DFT results

europium dicarbide in I4/mmm, biaxial ε_∥ = +3%, (001) plane | DFT (PBEsol) | maximum atom-resolved spin moment 6.532 μ_B | ΔE vs. the undeformed cell 13.27 meV atom⁻¹ | mean biaxial stress (tension positive) 4.215 GPa